Calculated properties

Task: estimate the r²SCAN result for perovskite-type BRh3Sc.
Answer: unit cell volume (5 atoms) 68.50 Å³

Q: What does r²SCAN give for monoclinic B4Ni5Th2 (space group C2/m, No. 12)?
A: The unit cell volume is 274.6 Å³, the number of formula units Z is 2 and the volume per atom is 12.48 Å³.

Q: What does GGA-PBE give for tetragonal As3Ga2In (space group I-4m2, No. 119)?
A: The unit cell volume is 308.8 Å³ and the number of formula units Z is 2.

Task: estimate the r2SCAN+U result for triclinic lithium cobalt silicate (Li2CoSiO4) (space group P1, No. 1).
Answer: unit cell volume (16 atoms) 163.7 Å³

Q: What does GGA-PBEsol give for hexagonal Ge3Mo2V3 (space group P6_3/mcm, No. 193)?
A: The unit cell volume is 232.3 Å³ and the number of formula units Z is 2.

Task: estimate the GGA-PBE result for cotunnite-type calcium hydride (space group Pnma, No. 62).
Answer: unit cell volume (12 atoms) 142.6 Å³

Task: estimate the rev-vdW-DF2 result for WTe2 (space group Pmn21).
Answer: unit cell volume (Z = 4) 312.5 Å³

Q: What does BEEF-vdW give for VMo2 (space group I4/mmm)?
A: The unit cell volume is 90.12 Å³, the number of atoms in the cell is 6 and the volume per atom is 15.02 Å³.